{"formula": "niobium iron boride (NbFeB)", "sg": "P-62m, No. 189", "xc": "r2SCAN", "single-crystal elastic constant C11 [GPa]": 435, "single-crystal elastic constant C12 [GPa]": 108, "single-crystal elastic constant C13 [GPa]": 159, "single-crystal elastic constant C33 [GPa]": 426, "single-crystal elastic constant C44 [GPa]": 204}